Simulation summary

the Fe-Ga compound Fe5Ga3 [Cmmm] was studied in r2SCAN, where its bulk resistivity times mean free path along the axis where the product is largest equals 13.6 ×10⁻¹⁶ Ω m² and its degree of transport spin polarisation equals 80 %. CaZrBi [P4/nmm] was studied in r2SCAN+rVV10, where its 4d-projected electron count per Zr site in the occupied bands equals 3.2, its mean energy of the filled zirconium 4d states measured from the Fermi level equals -1.20 eV, its 6s-projected electron count per Bi site in the occupied bands equals 1.7, its mean energy of the filled bismuth 6s states measured from the Fermi level equals -11.28 eV, its 6p-projected electron count per Bi site in the occupied bands equals 4.4 and its mean energy of the filled bismuth 6p states measured from the Fermi level equals -2.86 eV. the Ni-Pd-Pt compound NiPd6Pt2 [C2/m] was studied in r2SCAN, where its heat of formation equals -0.01 eV/atom. Y6C2NO3 [C2/m] (2 GPa) was studied in PBEsol, where its lowest ω_opt(Γ) (< 0 if imaginary) equals 145.5 cm⁻¹. Within r2SCAN+U, CaLa2Mn3O9 [P-3c1] is found to have a bulk resistivity times mean free path along the axis where the product is largest of 38.8 ×10⁻¹⁶ Ω m² and a degree of transport spin polarisation of 100 %. CsLuFeS3 [Cmcm] was studied in r2SCAN+rVV10, where its E above hull equals 25 meV/atom, its E_coh equals 4.86 eV/atom and its calculated density equals 4.96 g cm⁻³. chalcopyrite ZGP [I-42d] was studied in PBEsol, with HSE06's band energies, where its μ(m*_DOS/m0)^(3/2) for holes equals 150 cm²/Vs and its μh ⊥ c (tetragonal, trigonal or hexagonal) equals 430 cm²/Vs. Ta2Ge [I4/mmm] was studied in r2SCAN, where its atomic volume equals 17.0 Å³/atom.